1. La3Ga4 (space group Immm): r2SCAN+rVV10 net magnetic moment 0.00 μB per formula unit
2. monoclinic sodium magnesium carbide Na2MgC4 (space group C2/m): r2SCAN net magnetic moment 0.00 μB per formula unit
3. tetragonal manganese iron germanide MnFeGe4 (space group I422): PBEsol (remark: another spin order may be lower) net magnetic moment 2.46 μB per formula unit
4. cubic calcium silver selenide CaAgSe2 (space group Fd-3m): r2SCAN net magnetic moment 0.69 μB per formula unit